Calculated properties

Compound	Symmetry	System	Theory	Result
Zr2CoIr3In2	#21	+3% biaxial strain in the (010) plane, other dimensions held	rev-vdW-DF2	N(E) within ~0.2 eV of E_F 0.426 states/eV per atom
TiNiPt5	P4/mmm	-	BEEF-vdW	N(E) within ~0.2 eV of E_F 1.438 states/eV per atom; spin polarisation of the electronic states near the Fermi level -24.54 %; maximum local spin moment 0.717 μB